Calculated properties

| Compound | Theory | Remark | ΔE_form [eV per atom] |
|---|---|---|---|
| amorphous silicon aluminum scandium oxide (Si₀.₆₄Al₀.₃₁Sc₀.₀₅O₁.₈₂) | r²SCAN | a learned potential made the glass | -2.990 |
| amorphous Si₂₉.₈Y₅.₇Al₂.₃O₄₃.₆N₁₈.₇ | r²SCAN | a learned potential made the glass | -2.420 |
| amorphous Se-Ga-Ge (12 at.% Ga and 5 at.% Ge, balance Se) | r2SCAN+D3 | a learned potential made the glass | -0.137 |
| amorphous Se-Ge-Te (38 at.% Ge and 23.6 at.% Te, balance Se) | r2SCAN+D3 | a learned potential made the glass | -0.095 |